First-principles data

| Crystal | Symmetry | Theory | Result |
|---|---|---|---|
| CaLaAu₂ | Fm-3m, #225 | r²SCAN | La 5d electron count per atom (filled states) 2.6; normalized first moment of the occupied La 5d projected density of states about EF -2.37 eV; La 4f electron count per atom (filled states) 0.2; normalized first moment of the occupied La 4f projected density of states about EF -2.52 eV; Au 5d electron count per atom (filled states) 9.7; normalized first moment of the occupied Au 5d projected density of states about EF -4.80 eV |
| HfTi₄Bi₄ | I4/m, #87 | r²SCAN | Hf 5d electron count per atom (filled states) 3.1; normalized first moment of the occupied Hf 5d projected density of states about EF -1.73 eV; Ti 3d electron count per atom (filled states) 2.9; normalized first moment of the occupied Ti 3d projected density of states about EF -1.36 eV; Bi 6s electron count per atom (filled states) 1.7; normalized first moment of the occupied Bi 6s projected density of states about EF -11.04 eV |